{"formula": "SrLa6Te8", "sg": "No. 225", "xc": "r2SCAN+rVV10", "K_0 [GPa]": 50}
{"formula": "Ba16MgMn7I48", "sg": "P-1", "xc": "r2SCAN+U+rVV10", "K_0 [GPa]": 21}
{"formula": "half-Heusler ErPdSb", "xc": "r2SCAN", "K_0 [GPa]": 100}
{"formula": "Hg2ZnS3", "sg": "No. 156", "xc": "r2SCAN", "K_0 [GPa]": 63}
{"formula": "La2GeSb", "sg": "No. 131", "xc": "r2SCAN+rVV10", "K_0 [GPa]": 58}
{"formula": "SrMg3SnN4", "sg": "No. 8", "xc": "r2SCAN", "K_0 [GPa]": 108}
{"formula": "Y2Pd6B", "sg": "No. 166", "xc": "r2SCAN", "K_0 [GPa]": 147}
{"formula": "Ba2CaSe3", "sg": "No. 164", "xc": "PBEsol", "K_0 [GPa]": 43}